Computed values

a-Ge₂₇As₃₈Se₃₅ (at.%) / r2SCAN with HSE06's shift (remark: a learned potential made the glass) / real part of the refractive index at 1550 nm: 3.244